1. CoSi(110) (P2₁3)/BaSrTi₂O₆(100) (I4mm) [perovskite (110)] interface: r2SCAN+rVV10 (remark: this method failed a lab check: work of separation) work of separation 1.39 J/m²